DFT results

At the r²SCAN level, CuAl7 (C2/m, no. 12) shows a volume of the unit cell (16 atoms) of 244.1 Å³ and a volume per atom of 15.25 Å³.
According to HSE, L12 ScAl3 (Pm-3m) has a cell volume V of 68.56 Å³, a number of formula units Z of 1 and a volume per atom of 17.14 Å³.
At the GGA-PBEsol level, Ga5AlN6 (Cmmm, no. 65) shows a volume of the unit cell (24 atoms) of 221.3 Å³.
According to r2SCAN+rVV10, Pt3CTe (P-1, no. 2) has a volume of the unit cell (Z = 16) of 1414 Å³ and a volume per atom of 17.67 Å³.
According to GGA-PBEsol, Ba2Sc8ZrPd8Sb9S2 (I-4m2, no. 119) has a unit cell volume (Z = 2) of 1350 Å³.
According to PET-OMat-S (machine-learned potential), HfNb2P (Cmcm) has a conventional cell volume of 281.6 Å³ and a number of formula units Z of 4.
According to MACE-MPA-0 (machine-learned potential), cubic zinc monosulfide has a cell volume V of 161.7 Å³, a number of formula units Z of 4 and a volume per atom of 20.21 Å³.
At the r²SCAN level, double perovskite LiPr2OsO6 shows a conventional cell volume (Z = 2) of 246.0 Å³ and a volume per atom of 12.30 Å³.
According to r2SCAN+rVV10, magnesium carbonate (Cmcm, no. 63) has a cell volume V of 189.4 Å³ and a number of formula units Z of 4.
According to HSE, MgTl2SiTe4 (I-42m, no. 121) has a unit cell volume of 516.8 Å³, a number of formula units Z of 2 and a volume per atom of 32.30 Å³.
At the r2SCAN+rVV10 level, Zr6HgCd (P4/mmm, no. 123) shows a conventional cell volume of 178.0 Å³ and a number of formula units Z of 1.
At the r²SCAN level, Zr2N2Po (P63/mmc, no. 194) shows a volume of the unit cell (Z = 2) of 174.2 Å³.
At the r²SCAN level, LiPd2GaO6 (C2/c, no. 15) shows a unit cell volume (Z = 4) of 471.6 Å³.
At the GGA-PBEsol level, Mo3C2 (P63/mmc, no. 194) shows a volume of the conventional unit cell of 118.9 Å³ and a number of atoms in the cell of 10.
According to HSE06+D3, langasite-type strontium tantalum gallium silicate has a volume of the conventional unit cell (Z = 1) of 296.5 Å³ and a volume per atom of 12.89 Å³.
At the LDA level, NaTlI2 (R3m, no. 160) shows a volume of the conventional unit cell (hexagonal axes) of 421.3 Å³ and a number of atoms in the cell of 12.
According to HSE, CdBiO2I (I4mm, no. 107) has a cell volume V (10 atoms) of 209.6 Å³ and a volume per atom of 20.96 Å³.
At the r²SCAN level, geikielite (magnesium titanium trioxide) (R-3, no. 148) shows a unit cell volume (hexagonal axes) of 307.0 Å³ and a number of formula units Z of 6.
According to GGA-PBEsol, Be3CdZn3S7 (R3m, no. 160) has a conventional cell volume (hexagonal axes, 42 atoms) of 743.6 Å³.
According to r²SCAN, Mg6NiPd5 (P-3m1, no. 164) has a unit cell volume of 184.7 Å³, a number of atoms in the cell of 12 and a volume per atom of 15.39 Å³.
At the HSE level, zircon-type scandium orthoarsenate shows a cell volume (24 atoms) of 276.5 Å³ and a volume per atom of 11.52 Å³.
According to r2SCAN+U, CuMnF4 (P1, no. 1) has a volume of the unit cell of 224.8 Å³, a number of formula units Z of 3 and a volume per atom of 12.49 Å³.
According to r2SCAN+rVV10, C4H6O4 (P21/c) has a unit cell volume of 250.2 Å³, a number of atoms in the cell of 28 and a volume per atom of 8.934 Å³.
At the r2SCAN+SOC level, ScTi3P2 (I4mm) shows a cell volume V of 187.3 Å³ and a number of formula units Z of 2.
According to GGA-PBEsol, PdAu6In (I4/mmm, no. 139) has a unit cell volume of 272.7 Å³, a number of formula units Z of 2 and a volume per atom of 17.04 Å³.
According to LDA, CaAlIn (I4/mmm, no. 139) has a unit cell volume (Z = 4) of 283.9 Å³.
At the r2SCAN+U level, MnInMoO4 (Imma, no. 74) shows a volume of the conventional unit cell (Z = 4) of 361.8 Å³.
At the r²SCAN level, Au5Ag (P-62m, no. 189) shows a cell volume V (Z = 1) of 105.1 Å³.
At the GGA-PBE level, TlSrI3 (R3c, no. 161) shows a volume of the conventional unit cell (hexagonal axes, 30 atoms) of 1478 Å³ and a volume per atom of 49.27 Å³.
At the GGA-PBEsol level, zinc-blende cadmium monosulfide (F-43m, no. 216) shows a cell volume V (Z = 4) of 198.4 Å³.
At the HSE level, CaLa5Si12ON21 (P1, no. 1) shows a unit-cell volume (Z = 1) of 497.2 Å³.
According to BEEF-vdW, Ta2W3Ru4 (P-3m1, no. 164) has a conventional cell volume of 143.0 Å³ and a number of formula units Z of 1.